Simulation summary

Within HSE (32% exact exchange), germanium in −2%-strained Al41Ga6B1N48 is found to have an energy above the strain-free binary end members of 83 meV per cation.